DFT results

| Crystal | Symmetry | Case | Method | Remark | Result |
|---|---|---|---|---|---|
| Cu3MnO6 | Cmmm | - | r2SCAN+U | - | formation energy relative to the convex hull 162 meV/atom; density of states at the Fermi energy 0.19 per eV per atom; bare electronic specific heat coefficient γ 4.5 mJ/(mol K²); crystallographic density Dx 5.72 g/cc |
| VMnFe6 | Pm-3 | - | r²SCAN | - | formation energy relative to the convex hull 118 meV/atom; cohesive energy (E_coh) 4.44 eV/atom; density of states at the Fermi energy 0.57 per eV per atom; bare electronic specific heat coefficient γ 10.80 mJ/(mol K²); crystallographic density Dx 7.49 g/cc |
| Ni3Sn4 in which Cu and Zn respectively replace 1 of 9 Ni and 6 of 12 Sn atoms | - | - | r²SCAN | it fails the test of stability | volume change on formation from the elements -2.07 %; formation energy relative to the pure elements -0.118 eV/atom; energy relative to the lowest-energy decomposition products 0.11 eV/atom |
| AgPuRuO6 | C2/c | - | r²SCAN | - | formation energy relative to the convex hull 62 meV/atom; cohesive energy (E_coh) 4.86 eV/atom; density of states at the Fermi energy 0.09 per eV per atom; bare electronic specific heat coefficient γ 1.80 mJ/(mol K²); crystallographic density Dx 7.61 g/cc; E_form (SOC) -1.618 eV/atom |
| IrRhAl4 | - | (010) slab, about 7 Å thick (on the ordered crystal's own axes), with Pt for the outermost Al | PBEsol+DMFT | - | linear specific heat coefficient γ 12.180 mJ/(mol K²) |
| LaPd2Zn2 | I4/mmm | - | r²SCAN | - | formation energy relative to the convex hull 33 meV/atom; cohesive energy (E_coh) 3.68 eV/atom; density of states at the Fermi energy 0.46 per eV per atom; bare electronic specific heat coefficient γ 5.40 mJ/(mol K²); crystallographic density Dx 8.24 g/cc |
| SrNiO3 (strontium nickelate) | Pm-3m | - | r2SCAN+U | - | heat capacity Cv at 50 K 21.5 J/(mol K); heat capacity Cv at 100 K 58.0 J/(mol K); heat capacity Cv at 200 K 94.5 J/(mol K); heat capacity Cv at 298 K 108.5 J/(mol K); heat capacity Cv at 600 K 120.5 J/(mol K); heat capacity Cv at 1000 K 123.0 J/(mol K) |
| Hf2TiRh | P4/mmm | - | r²SCAN | - | formation energy relative to the convex hull 45 meV/atom; cohesive energy (E_coh) 6.16 eV/atom; density of states at the Fermi energy 0.47 per eV per atom; bare electronic specific heat coefficient γ 4.44 mJ/(mol K²); crystallographic density Dx 11.52 g/cc; E_form (SOC) -0.460 eV/atom |